Crystal	Space group	Theory	Result
monoclinic Hf3Sc2YC6	C2/m, No. 12	r2SCAN	cell volume V 316.6 Å³; number of formula units Z 2
tetragonal Bi2LaLi	P4/nmm, No. 129	PET-OMat-S (machine-learned potential)	cell volume V 230.5 Å³; number of atoms in the cell 8
InSc	P4/mmm	PBEsol	cell volume (2 atoms) 43.20 Å³
rock-salt CdO	-	PBE	volume of the conventional unit cell (Z = 4) 109.4 Å³